Computed values

r²SCAN run on Cs2Ge2PbTe4 (space group C2/m) finished: unit cell volume (18 atoms) = 684.0 Å³, volume per atom = 38.00 Å³
PBE run on Mg4NdNi (space group Cmmm) finished: conventional cell volume = 1070 Å³, number of atoms in the cell = 48
LDA run on O3P2 (space group Fd-3m) finished: cell volume V = 1218 Å³, number of formula units Z = 16, volume per atom = 15.22 Å³
r²SCAN run on TaNbSe5 (space group P1) finished: cell volume = 564.7 Å³, number of formula units Z = 3
r²SCAN run on BiPt2Y5 (space group I4/mcm) finished: unit cell volume (Z = 4) = 839.7 Å³
PBEsol run on GeO8SiSn2 (space group P2/m) finished: unit cell volume = 124.5 Å³, number of formula units Z = 1
PBE run on Cs3Bi2Br9 (space group P-3m1) finished: unit cell volume = 590.2 Å³, number of formula units Z = 1
r²SCAN run on Ag2HgGeTe2Se2 (space group C2) finished: volume of the unit cell = 466.2 Å³, number of atoms in the cell = 16
r²SCAN run on Cu4ScTi (space group P4/mmm) finished: cell volume = 83.76 Å³, number of formula units Z = 1
r2SCAN+U run on NiMn2ReO6 (space group R3) finished: unit cell volume (hexagonal axes) = 326.7 Å³, number of atoms in the cell = 30
r²SCAN run on NaS2Y (space group R-3m) finished: cell volume (hexagonal axes) = 271.5 Å³, number of atoms in the cell = 12, volume per atom = 22.62 Å³
LDA run on AuBaO2 (space group C2/m) finished: cell volume = 273.8 Å³, number of formula units Z = 4, volume per atom = 17.12 Å³